Within LDA, CuHg$_2$AlSe$_3$S (No. 8) (remark: doubtful: it includes the strain energy of another functional's geometry) is found to have a ΔE$_{mix}$ vs. I-42m CuHg$_2$AlS$_4$ and I-42m CuHg$_2$AlSe$_4$ of 2.451 meV per atom.